| Compound | Space group | Functional | Remark | Result |
|---|---|---|---|---|
| CsMn4O5F | P-4m2 | PBE+U | - | magnetic moment 0.00 μB/formula unit |
| NaBe$_2$(BO$_3$)F$_2$ | R32, no. 155 | r2SCAN+rVV10 | - | total magnetic moment 0.00 μB per formula unit |
| La2WMoO6 | P21/c | r2SCAN+U | - | magnetic moment per formula unit 0.00 μB |
| Rb$_2$NiO$_2$ | I4/mmm, no. 139 | r²SCAN | - | total spin moment 0.00 μB/formula unit |
| Ti$_3$Ru | Fm$\bar{3}$m, no. 225 | rVV10 | other calculations of this phase find no net moment | net moment 1.81 μB/formula unit |
| Al$_2$(BO$_3$)F$_3$ | R32, no. 155 | r2SCAN+rVV10 | - | magnetic moment 0.00 μB/formula unit |
| IrCo$_2$Ni$_2$Al$_5$ | P4mm, no. 99 | optB86b-vdW+SOC | another spin order may be lower | net magnetisation 1.07 μB per formula unit |
| Cs$_2$SnS$_3$ | C2/m, no. 12 | r2SCAN+rVV10 | - | net magnetisation 0.00 μB per formula unit |
| SrMn$_3$Ni$_4$O$_{12}$ | Im$\bar{3}$, no. 204 | PBE+U | another spin order may be lower | net magnetic moment 15.0 μB per formula unit |
| Fe3Mn2Pt4Au3 | P2/m | HSE06 | another spin order may be lower | magnetic moment 12.79 μB/formula unit |
| PrPtP | P-6m2 | r²SCAN | 4f moments left out | total spin moment 0.00 μB per formula unit |
| Zr$_2$Fe$_3$Si | R$\bar{3}$m, no. 166 | r²SCAN | the magnetic order is undecided | total spin moment 4.39 μB/formula unit |
| Mo$_3$Fe$_3$In$_2$ | R$\bar{3}$m, no. 166 | PBEsol | another spin order may be lower | net moment 4.39 μB/formula unit |
| Ag$_6$NiRh$_2$Au$_3$ | Cmmm, no. 65 | r²SCAN | another spin order may be lower | net moment per formula unit 2.32 μB |
| Fe$_3$Co$_4$ | I4/mmm, no. 139 | r²SCAN | - | net magnetisation 15.77 μB per formula unit |
| LiAlSn$_2$As$_4$ | Pc, no. 7 | r²SCAN | - | total magnetic moment 0.00 μB/formula unit |
| Sc$_2$AgSi$_2$ | P4/mbm, no. 127 | PBEsol | - | total spin moment per formula unit 0.00 μB |
| AlCoRhNi | Pmmm | N12 | another spin order may be lower | total spin moment 1.57 μB per formula unit |
| GeTa$_2$SbS$_4$ | P$\bar{3}$m1, no. 164 | vdW-DF3-opt2 | - | total magnetic moment 0.00 μB per formula unit |
| Sr$_2$GeO$_4$ | P2$_1$/c, no. 14 | r²SCAN | - | magnetic moment per formula unit 0.00 μB |
| Mg$_2$NiPd | Fm$\bar{3}$m, no. 225 | PBEsol | - | magnetic moment 0.00 μB per formula unit |
| TaNbCo$_3$Ni$_3$ | Amm2, no. 38 | optB88-vdW | another spin order may be lower | magnetic moment 0.52 μB per formula unit |
| CaAgCoF6 | P21/c | r2SCAN+U | the magnetic order is undecided | total magnetic moment per formula unit 0.00 μ_B |
| CrCuMn2O4F4 | Immm | r2SCAN+rVV10 | another spin order may be lower | magnetic moment per formula unit 11.00 μB |